First-principles data

We ran r2SCAN meta-GGA on MnCo2Pb in Fm-3m (+1.5% uniaxial strain along [001]) and found that its magnetization M is 1.39 μ_B/atom.
When intermetallic LaCu6In6 in Immm is calculated with r2SCAN meta-GGA, the C_abs/V of a small sphere in water (400–700 nm) is 14 μm²/μm³ and the C_abs/V of a small sphere in water (700–1350 nm) is 4.1 μm²/μm³.
We ran r²SCAN-L on lead tin niobium oxide (Pb2SnNb3O9) in Cmmm and found that its density of electronic states g(E) within roughly 0.4 eV on either side of the Fermi level is 0.380 states/eV per atom.
When ordered Zr0.5Ti0.5Zn in P4/mmm is calculated with r2SCAN meta-GGA, the density ρ is 6.69 g/cc, the energy above the convex hull of competing phases is 19 meV atom⁻¹, the atomisation energy per atom is 3.60 eV per atom and the density of states at the Fermi level is 0.18 per eV per atom.
When barium indium germanide (Ba2In3Ge) in Pmm2 is calculated with r2SCAN meta-GGA, the NN In–Ge separation is 2.68 Å, the shortest In–In distance is 2.77 Å, the NN Ba–In separation is 3.69 Å and the NN Ba–Ge separation is 3.72 Å.
We ran r²SCAN+rVV10 on H3ILiN in Cmc21 and found that its average Bader charge of Li is 0.89 e, its average Bader charge of N is -1.23 e, its average Bader charge of H is 0.39 e and its average Bader charge of I is -0.84 e.
We ran MS1 on CSi7 in P-4m2 ((001) plane strained biaxially by +0.5%) and found that its volume is 17.6 Å3/atom.
We ran r2SCAN meta-GGA on intermetallic Sc5VRu6 in Cmmm and found that its E_form is -0.56 eV per atom.
When La4PtGa12 in Im-3m is calculated with r2SCAN meta-GGA, the imaginary part of the interband dielectric function at 0.5 eV is 96, the imaginary part of the interband dielectric function at 0.75 eV is 61, the imaginary part of the interband dielectric function at 1 eV is 38, the imaginary part of the interband dielectric function at 1.25 eV is 46, the imaginary part of the interband dielectric function at 1.5 eV is 39 and the imaginary part of the interband dielectric function at 2 eV is 32.
We ran r²SCAN+U shifted to the HSE06 gap on yttrium copper iron oxide (Y2CuFeO6) in P21/c and found that its refractive index extrapolated to infinite wavelength is 2.70, its optical dielectric constant is 7.31, its refractive index at a wavelength of 589 nm is 3.85, its birefringence Δn at long wavelengths is 0.121, its birefringence at 589 nm is 1.137 and its lowest photon energy with direct absorption coefficient α_dir ≥ 1 μm⁻¹ is 1.87 eV.
When AgSSeY in P3m1 ((1+1) SL) is calculated with r2SCAN meta-GGA, the computed E_gap is 2.24 eV.
We ran r²SCAN and r²SCAN+rVV10 on silver vanadium sulfide (Ag3VS4) in P-43m (remark: signs depend on the cell's orientation) and found that its electronic contribution to the Pockels coefficient r41 is -0.30 pm/V.
We ran r2SCAN meta-GGA on intermetallic Y2Au3GaAl4 in P-4m2 and found that its principal EFG component Vzz at the Y site is 4.50 ×10²¹ V/m², its EFG asymmetry parameter η at the Y site is 0.28, its principal EFG component Vzz at the Ga site is -7.36 ×10²¹ V/m², its EFG asymmetry parameter η at the Ga site is 0.00, its magnitude of the Ga quadrupole coupling constant is 30.4 MHz and its highest-frequency Ga NQR line is 15.2 MHz.
When intermetallic ScZrGa in I4mm (with the lattice vectors of ScZrAl) is calculated with HSE12, the lowest Γ-point phonon frequency excluding acoustic modes (imaginary reported as negative) is 148.4 cm-1.
We ran HISS on ruthenium platinum oxide (RuPtO4) in Cmmm and found that its volume is 10.3 Å3/atom.
We ran r2SCAN meta-GGA on ordered Ta1.5Nb1.5Zn in R32 ((1+1) SL) and found that its density ρ is 11.59 g/cc, its mean nearest-neighbour (NN) spacing is 2.648 Å, its lattice constant a is 7.285 Å, its unit cell dimension c is 8.903 Å, its mean Ta–neighbor distance (14 nearest neighbors) is 2.989 Å and its mean Nb–neighbor distance (14 nearest neighbors) is 2.993 Å.
We ran r²SCAN+rVV10 on GaGe2ScTe5 in P3m1 and found that its density of electronic states g(E) within roughly 0.2 eV on either side of the Fermi level is 0.320 states/eV per atom.
We ran r2SCAN meta-GGA on GaN2SV4 in P-6m2 and found that its logarithmic volume derivative of the magnetic moment is 2.63 and its bulk modulus (K) is 143 GPa.
We ran DFT (PBEsol) on tantalum tungsten germanide (TaW2Ge6) in C222 and found that its K0 is 181 GPa.
When intermetallic BaMgPt in P4/nmm is calculated with r2SCAN meta-GGA, the imaginary part of the interband dielectric function at 3 eV is 12 and the imaginary part of the interband dielectric function at 5 eV is 3.4.
We ran r²SCAN+rVV10 on chromium iridium telluride (Cr2IrTe6) in C2/m and found that its E_form is -0.32 eV per atom.
When KMn(HCO2)3 in C2/c is calculated with r²SCAN+U, the E above hull is 114 meV atom⁻¹ and the density ρ is 2.21 g/cc.
When intermetallic La2Zn4In3Al in P-4m2 is calculated with r2SCAN meta-GGA, the magnitude of the Al quadrupole coupling constant is 7.92 MHz and the highest-frequency Al NQR line is 2.38 MHz.
When the (01-12) face of 15R-zinc sulfide (terminated by half a plane of Zn, with S, Zn, S and Zn beneath, from the bulk band edges) is calculated with r2SCAN meta-GGA, the surface ionization energy is 6.53 eV. Measurements on ZnS (phase not stated) find a surface ionisation energy of 7.5 eV.
We ran DFT (PBEsol) on Ir4CoAl5 in P4/mmm (+2.4% biaxial strain in the (001) plane) and found that its density of electronic states g(E) within roughly 0.2 eV on either side of the Fermi level is 0.254 states/eV per atom, its spin polarisation near the Fermi level is 5.29 %, its maximum atom-resolved spin moment is 0.493 Bohr magnetons and its average in-plane normal stress (+ tensile, − compressive) is 9.368 GPa.
When Mo2SSe2Te5W2 in Pm is calculated with r²SCAN+rVV10, the E_form is -0.39 eV per atom.
When Pnma NdBO3(100) with a P41212 SiO2(101) overlayer, fit 2 is calculated with r²SCAN+rVV10, the W_sep is 2.85 J/m2, the d_min (film–substrate) is 1.64 Å and the interface dipole potential is 2.31 eV.
We ran HSE06 hybrid DFT on the (110) face of magnesium cadmium zinc sulfide (Mg2CdZnS4) in I-42m (CdZnS2-terminated, with S beneath, from the bulk band edges) and found that its CBM depth below vacuum is 3.76 eV.
We ran PET-MAD-S 1.6 (machine-learned potential) on Cd4PdPt6Y4Zn in Cm and found that its transverse acoustic velocity vT in polycrystalline form is 1.758 km s⁻¹ and its elastic Debye temperature θD is 216.7 K.
When mercury osmium fluoride (Hg3OsF6) in C2/m is calculated with r²SCAN+rVV10, the volume is 16.1 Å3/atom.
When F-43m SiGe(110) with a P63/mmc YSF(10-10) overlayer is calculated with r²SCAN+rVV10, the W_sep is 0.988 J/m2, the d_min (film–substrate) is 2.18 Å and the interface dipole potential is -0.309 eV.
We ran r2SCAN meta-GGA on Ag3Cu3P2S8 in P1 and found that its square root of the 1D mean-square displacement of P at 0 K is 4.6 pm, its square root of the 1D mean-square displacement of P at 300 K is 8.7 pm, its square root of the 1D mean-square displacement of S at 0 K is 5.2 pm, its square root of the 1D mean-square displacement of S at 300 K is 10.7 pm, its square root of the 1D mean-square displacement of Cu at 0 K is 5.5 pm and its square root of the 1D mean-square displacement of Cu at 300 K is 13.3 pm.